First-principles data

r2SCAN meta-GGA gives Mg₂NiSn (F4̄3m) a unit-cell volume (Z = 4) of 276.2 Å³ and a volume per atom of 17.26 Å³.